First-principles data

compound, space group, theory, maximum phonon energy [meV]
Mo4Ni2C, Fd-3m, r²SCAN, 83
Sc2Ir5P2, P4/mmm, r²SCAN, 62